Calculated properties

[r²SCAN] Ba₄Mg (I4/mmm): lowest plasmon energy = 6.99 eV, plasmonic figure of merit −ε′/ε″ at 633 nm = 0.44, α_s (opaque sample) = 45 %, VLT (10 nm film) = 50 %